DFT results

Within r2SCAN+rVV10, SrCr2O4 (P21/m) is found to have a volume of the unit cell (Z = 2) of 172.9 Å³.
pyrophanite (MnTiO3) (R-3) was studied in SevenNet-0 (machine-learned potential), where its unit-cell volume (hexagonal axes) equals 337.5 Å³ and its number of formula units Z equals 6.
Within SevenNet-l3i5+D3(BJ) (machine-learned potential), COSe (R3m) is found to have a unit cell volume (hexagonal axes, 9 atoms) of 239.0 Å³.
HgInAlO4 (R3m) was studied in PBE, where its volume of the conventional unit cell (hexagonal axes) equals 270.3 Å³, its number of formula units Z equals 3 and its volume per atom equals 12.87 Å³.
Within PET-MAD-S 1.6 (machine-learned potential), monoclinic Cu2SiS3 (Cc) is found to have a volume of the conventional unit cell (24 atoms) of 418.5 Å³.
Within PBE0, Cs2GeBr4 (I4/mmm) is found to have a unit cell volume of 556.3 Å³, a number of formula units Z of 2 and a volume per atom of 39.73 Å³.
CaMn2F6 (P42/mnm) was studied in r2SCAN+U, where its cell volume V (Z = 2) equals 252.7 Å³.
Y2MgZrO6 (P21/c) was studied in r2SCAN, where its unit cell volume equals 244.0 Å³, its number of formula units Z equals 2 and its volume per atom equals 12.20 Å³.
HgZnSe2 (P63mc) was studied in PBE, where its unit-cell volume (8 atoms) equals 215.9 Å³.
Within rigid-ion Morse (force field), MgGe4O9 (C2) is found to have a volume of the conventional unit cell of 355.5 Å³ and a number of formula units Z of 2.
TaWSe4 (P2/m) was studied in rev-vdW-DF2, where its conventional cell volume (6 atoms) equals 126.8 Å³.
Within PBEsol, Rb2NaBi (P63/mmc) is found to have a volume of the conventional unit cell of 339.8 Å³ and a number of formula units Z of 2.
VWCo6 (P-6m2) was studied in r2SCAN, where its unit cell volume equals 88.48 Å³ and its number of atoms in the cell equals 8.
Pd5Zn2Cu (I4/mmm) was studied in HSE12, where its unit cell volume (16 atoms) equals 228.1 Å³ and its volume per atom equals 14.26 Å³.
SnGe2SiO8 (P3) was studied in SevenNet-l3i5 (machine-learned potential), where its volume of the unit cell equals 228.5 Å³ and its number of formula units Z equals 1.
Within r2SCAN+rVV10, ReOCl2 (C2/m) is found to have a cell volume of 298.4 Å³ and a number of formula units Z of 4.